DFT (LDA) gives monoclinic Rb<sub>2</sub>TlGaSe<sub>6</sub> in Cm a unit cell volume (Z = 2) of 580.3 Å³ and a volume per atom of 29.01 Å³.

DFT-r2SCAN predicts that ScGaO3 in C2/m has a unit cell volume (20 atoms) of 235.6 Å³.

DFT-r2SCAN gives tetragonal Fe<sub>2</sub>CoNiAl<sub>4</sub> in P4/mmm a unit cell volume (Z = 1) of 91.35 Å³ and a volume per atom of 11.42 Å³.

DFT-PBEsol gives tetragonal TiNbRu<sub>2</sub> in P4/mmm a unit cell volume of 59.04 Å³ and a number of formula units Z of 1.

EAM (force field) gives cubic MoCo<sub>2</sub>Al in Fm-3m a unit cell volume (Z = 4) of 218.7 Å³.

HSE06+D3 predicts that monoclinic In<sub>3</sub>GaAl<sub>2</sub>Te<sub>6</sub> in Cm has a unit cell volume of 811.4 Å³ and a number of atoms in the cell of 24.

DFT-r2SCAN gives Mo2Sn3Ge in Fmm2 a unit cell volume of 474.2 Å³ and a number of atoms in the cell of 24.

DFT-r2SCAN predicts that AuCu3-type YPt<sub>3</sub> has a unit cell volume (Z = 1) of 68.76 Å³.

DFT-r2SCAN predicts that cubic Mg<sub>9</sub>Ni<sub>7</sub>Sn<sub>8</sub> in F-43m has a unit cell volume (Z = 4) of 1861 Å³.

DFT-r2SCAN gives monoclinic Gd<sub>8</sub>AgGa<sub>7</sub>O<sub>24</sub> in P2<sub>1</sub>/m a unit cell volume (Z = 2) of 917.6 Å³ and a volume per atom of 11.47 Å³.

DFT-PBE gives tetragonal CaMnGa<sub>3</sub> in P4/mmm a unit cell volume of 282.0 Å³ and a number of formula units Z of 3.

DFT-r2SCAN gives Ti2SiB2 in P63/mmc a unit cell volume (Z = 2) of 112.8 Å³.

DFT (LDA) gives hexagonal AgInSn<sub>2</sub> in P-6m2 a unit cell volume of 197.6 Å³ and a number of formula units Z of 2.

MS2 predicts that rhombohedral GaAlPAs in R3m has a unit cell volume (hexagonal axes) of 257.9 Å³ and a number of formula units Z of 3.

DFT-r2SCAN predicts that orthorhombic HfZr<sub>2</sub>NiAu<sub>2</sub>Al<sub>3</sub> in Amm2 has a unit cell volume of 315.4 Å³ and a number of atoms in the cell of 18.

DFT-r2SCAN predicts that TaNbWSi6 in Fmm2 has a unit cell volume (36 atoms) of 509.8 Å³ and a volume per atom of 14.16 Å³.

DFT-r2SCAN predicts that Ru3Al in Pm-3n has a unit cell volume (Z = 2) of 111.0 Å³ and a volume per atom of 13.87 Å³.

r2SCAN+U+rVV10 gives triclinic RbCu<sub>2</sub>ThCl<sub>8</sub> in P-1 a unit cell volume (Z = 1) of 328.8 Å³ and a volume per atom of 27.40 Å³.

r2SCAN+SOC gives monoclinic CaBiTe<sub>3</sub> in C2/m a unit cell volume (20 atoms) of 828.7 Å³ and a volume per atom of 41.44 Å³.

r2SCAN+rVV10 predicts that trigonal VW<sub>3</sub>S<sub>4</sub>Te<sub>4</sub> in P3m1 has a unit cell volume (12 atoms) of 258.4 Å³.

HSEsol predicts that tetragonal Ba<sub>4</sub>Lu<sub>3</sub>HO<sub>7</sub>Br<sub>2</sub> in I4mm has a unit cell volume of 632.1 Å³, a number of formula units Z of 2 and a volume per atom of 18.59 Å³.

mBEEF predicts that Sc4RhPt2Pd in R-3m has a unit cell volume (hexagonal axes) of 418.1 Å³ and a number of atoms in the cell of 24.

AM05 gives TiCu2Al in Fm-3m a unit cell volume of 211.9 Å³ and a number of formula units Z of 4.

DFT-PBEsol predicts that tetragonal Ti<sub>4</sub>CrAl<sub>15</sub> in I4/m has a unit cell volume (40 atoms) of 607.6 Å³ and a volume per atom of 15.19 Å³.